When a statistically disordered mixed crystal of InxMo1−xN (x = 0.938) (space group P63mc) is calculated with r2SCAN, the ΔE_mix is 31.4 meV atom⁻¹, the symmetric Margules parameter W is 1.073 eV per shared site, the net spin magnetization is 0.06 μ_B/atom, the D_calc is 6.81 g/cm^3 and the excess volume relative to Vegard's law is 1.4 %.
We ran r²SCAN+rVV10 on a random alloy of BiAsTe3 (space group R-3m) and found that its ΔE_mix is 16.6 meV atom⁻¹, its symmetric Margules parameter W is 0.166 eV per shared site, its D_calc is 6.85 g/cm^3 and its excess volume relative to Vegard's law is 2.3 %.
We ran r²SCAN+rVV10 on a random alloy of Ga0.867Ru0.133Sb (space group F-43m) and found that its ΔE_mix is 33.0 meV atom⁻¹, its symmetric Margules parameter W is 0.570 eV per shared site, its D_calc is 5.80 g/cm^3 and its excess volume relative to Vegard's law is 0.3 %.
We ran r2SCAN on a statistically disordered mixed crystal of ScxY1−xAlO3 (x = 0.375) (space group Pnma) and found that its ΔE_mix is 16.8 meV atom⁻¹, its symmetric Margules parameter W is 0.358 eV per shared site, its D_calc is 4.96 g/cm^3 and its excess volume relative to Vegard's law is 0.4 %.
We ran r2SCAN on a statistically disordered mixed crystal of Co2Fe0.25Zr0.75Al (space group Fm-3m) and found that its ΔE_mix is 49.8 meV atom⁻¹, its symmetric Margules parameter W is 1.063 eV per shared site, its net spin magnetization is 0.50 μ_B/atom, its D_calc is 7.14 g/cm^3 and its excess volume relative to Vegard's law is -0.9 %.
When a random alloy of Hf0.75Mg0.25B2 (space group P6/mmm) is calculated with r2SCAN, the ΔE_mix is 31.2 meV atom⁻¹, the symmetric Margules parameter W is 0.500 eV per shared site, the D_calc is 9.10 g/cm^3 and the excess volume relative to Vegard's law is 0.3 %.
We ran r²SCAN+U on a random alloy of GdNi0.25Fe0.75O3 (space group Pnma) and found that its ΔE_mix is 14.2 meV atom⁻¹, its symmetric Margules parameter W is 0.380 eV per shared site, its D_calc is 7.62 g/cm^3 and its excess volume relative to Vegard's law is 0.3 %.
When a random alloy of CdGe0.875Si0.125As2 (space group I-42d) is calculated with r²SCAN+rVV10, the ΔE_mix is 0.4 meV atom⁻¹, the symmetric Margules parameter W is 0.015 eV per shared site, the D_calc is 5.52 g/cm^3 and the excess volume relative to Vegard's law is 0.0 %.
When a statistically disordered mixed crystal of GdDyO3 (space group Ia-3) is calculated with r2SCAN, the ΔE_mix is 2.1 meV atom⁻¹, the symmetric Margules parameter W is 0.021 eV per shared site, the net spin magnetic moment excluding Dy 4f moments is 0.00 μ_B/atom, the D_calc is 7.98 g/cm^3 and the excess volume relative to Vegard's law is 0.0 %.
We ran r2SCAN on a statistically disordered mixed crystal of HfxZr1−xN (x = 0.233) (space group Fm-3m) and found that its ΔE_mix is -3.8 meV atom⁻¹, its symmetric Margules parameter W is -0.043 eV per shared site, its D_calc is 8.72 g/cm^3 and its excess volume relative to Vegard's law is 0.1 %.
When a statistically disordered mixed crystal of BxGa1−xAs (x = 0.964) (space group F-43m) is calculated with r2SCAN, the ΔE_mix is 27.7 meV atom⁻¹, the symmetric Margules parameter W is 1.584 eV per shared site, the D_calc is 5.22 g/cm^3 and the excess volume relative to Vegard's law is 0.1 %.
When a random alloy of BaSn0.5Zr0.5(PO4)2 (space group C2/m) is calculated with r2SCAN, the ΔE_mix is 1.6 meV atom⁻¹, the symmetric Margules parameter W is 0.076 eV per shared site, the D_calc is 4.10 g/cm^3 and the excess volume relative to Vegard's law is -0.1 %.
We ran r2SCAN on a statistically disordered mixed crystal of Ba2Sn0.389Zr0.611O4 (space group I4/mmm) and found that its ΔE_mix is -3.5 meV atom⁻¹, its symmetric Margules parameter W is -0.104 eV per shared site, its D_calc is 6.25 g/cm^3 and its excess volume relative to Vegard's law is -0.1 %.
We ran r2SCAN on a statistically disordered mixed crystal of ScxZr1−xNi2Sn (x = 0.5) (space group Fm-3m) and found that its ΔE_mix is 0.7 meV atom⁻¹, its symmetric Margules parameter W is 0.010 eV per shared site, its D_calc is 8.31 g/cm^3 and its excess volume relative to Vegard's law is 0.3 %.
When a statistically disordered mixed crystal of Ru1−xAgx (x = 0.25) (space group P63/mmc) is calculated with r2SCAN, the ΔE_mix is 369.8 meV atom⁻¹, the symmetric Margules parameter W is 1.972 eV per shared site, the D_calc is 11.9 g/cm^3 and the excess volume relative to Vegard's law is -0.4 %.
When a statistically disordered mixed crystal of (FexPd1−x)2MnAl (x = 0.75) (space group I4mm) is calculated with r2SCAN, the ΔE_mix is 50.6 meV atom⁻¹, the symmetric Margules parameter W is 0.540 eV per shared site, the D_calc is 6.88 g/cm^3 and the excess volume relative to Vegard's law is -0.6 %.
We ran r²SCAN+rVV10 on a statistically disordered mixed crystal of Sr1.875Ca1.125SiO (space group Pnma) and found that its ΔE_mix is 19.6 meV atom⁻¹, its symmetric Margules parameter W is 0.140 eV per shared site, its D_calc is 3.58 g/cm^3 and its excess volume relative to Vegard's law is 0.3 %.
We ran r²SCAN+rVV10 on a statistically disordered mixed crystal of Bi3SbGeTe7 (space group P-3m1) and found that its ΔE_mix is 0.4 meV atom⁻¹, its symmetric Margules parameter W is 0.006 eV per shared site, its D_calc is 7.16 g/cm^3 and its excess volume relative to Vegard's law is 0.2 %.
When a random alloy of Nb5SeSb3 (space group I4/m) is calculated with r2SCAN, the ΔE_mix is 6.0 meV atom⁻¹, the symmetric Margules parameter W is 0.072 eV per shared site, the D_calc is 8.01 g/cm^3 and the excess volume relative to Vegard's law is 0.6 %.
When a random alloy of V0.75Nb1.25O5 (space group C2/c) is calculated with r2SCAN, the ΔE_mix is 13.3 meV atom⁻¹, the symmetric Margules parameter W is 0.198 eV per shared site, the D_calc is 4.88 g/cm^3 and the excess volume relative to Vegard's law is 0.5 %.
We ran r2SCAN on a statistically disordered mixed crystal of Y5Ge2Sn2 (space group Cmce) (remark: The cell didn't keep the structure that is given, since it was strained by 5%, so its values are those of a distorted form) and found that its ΔE_mix is 15.9 meV atom⁻¹, its symmetric Margules parameter W is 0.143 eV per shared site, its D_calc is 5.78 g/cm^3 and its excess volume relative to Vegard's law is 0.2 %.
We ran r²SCAN+rVV10 on a statistically disordered mixed crystal of Ge(Se1−xSx)2 (x = 0.896) (space group Fdd2) and found that its ΔE_mix is 2.1 meV atom⁻¹, its symmetric Margules parameter W is 0.034 eV per shared site, its D_calc is 3.15 g/cm^3 and its excess volume relative to Vegard's law is 0.1 %.
We ran r²SCAN+U on a random alloy of Ni0.75Sn0.25O (space group P1) (remark: The cell didn't keep the structure that is given, since its atoms moved up to 2.6 Å from their sites and it was strained by 18%, so its values are those of a distorted form) and found that its ΔE_mix is 20.1 meV atom⁻¹, its symmetric Margules parameter W is 0.215 eV per shared site, its D_calc is 6.67 g/cm^3 and its excess volume relative to Vegard's law is 11.2 %.
When a statistically disordered mixed crystal of InLaO3 (space group Ia-3) is calculated with r2SCAN (remark: The cell didn't keep the structure that is given, since its atoms moved up to 0.9 Å from their sites, so its values are those of a distorted form), the ΔE_mix is 84.2 meV atom⁻¹, the symmetric Margules parameter W is 0.842 eV per shared site, the D_calc is 6.44 g/cm^3 and the excess volume relative to Vegard's law is -0.3 %.
We ran r2SCAN on a statistically disordered mixed crystal of Pt3Ge0.5Al0.5 (space group I4/mcm) and found that its ΔE_mix is -5.3 meV atom⁻¹, its symmetric Margules parameter W is -0.084 eV per shared site, its D_calc is 17.55 g/cm^3 and its excess volume relative to Vegard's law is 0.1 %.
When a statistically disordered mixed crystal of ScSe1−xAsx (x = 0.767) (space group Fm-3m) is calculated with r2SCAN, the ΔE_mix is -49.9 meV atom⁻¹, the symmetric Margules parameter W is -0.558 eV per shared site, the D_calc is 4.90 g/cm^3 and the excess volume relative to Vegard's law is 0.0 %.
When a statistically disordered mixed crystal of (BixAs1−x)2Te3 (x = 0.9) (space group R-3m) is calculated with r²SCAN+rVV10, the ΔE_mix is 5.9 meV atom⁻¹, the symmetric Margules parameter W is 0.165 eV per shared site, the D_calc is 7.46 g/cm^3 and the excess volume relative to Vegard's law is 0.4 %.
When a statistically disordered mixed crystal of LaxY1−xScO3 (x = 0.875) (space group Pnma) is calculated with r2SCAN, the ΔE_mix is 5.2 meV atom⁻¹, the symmetric Margules parameter W is 0.237 eV per shared site, the D_calc is 5.68 g/cm^3 and the excess volume relative to Vegard's law is 0.1 %.
We ran r²SCAN+U on a statistically disordered mixed crystal of CaVxZr1−xO3 (x = 0.5) (space group Pnma) and found that its ΔE_mix is 27.1 meV atom⁻¹, its symmetric Margules parameter W is 0.541 eV per shared site, its net spin magnetization is 0.00 μ_B/atom, its D_calc is 4.44 g/cm^3 and its excess volume relative to Vegard's law is 0.8 %.
We ran r2SCAN on a statistically disordered mixed crystal of GdAlxSc1−xO3 (x = 0.375) (space group Pnma) and found that its ΔE_mix is 24.2 meV atom⁻¹, its symmetric Margules parameter W is 0.517 eV per shared site, its net spin magnetization is 0.00 μ_B/atom, its D_calc is 6.89 g/cm^3 and its excess volume relative to Vegard's law is 0.5 %.
We ran r2SCAN on a statistically disordered mixed crystal of LaLuxRh1−xO3 (x = 0.25) (space group Pnma) and found that its ΔE_mix is 9.7 meV atom⁻¹, its symmetric Margules parameter W is 0.258 eV per shared site, its D_calc is 7.86 g/cm^3 and its excess volume relative to Vegard's law is -0.2 %.
When a random alloy of MgW0.5Mo0.5O4 (space group P2/c) is calculated with r2SCAN, the ΔE_mix is -0.1 meV atom⁻¹, the symmetric Margules parameter W is -0.002 eV per shared site, the D_calc is 5.79 g/cm^3 and the excess volume relative to Vegard's law is 0.0 %.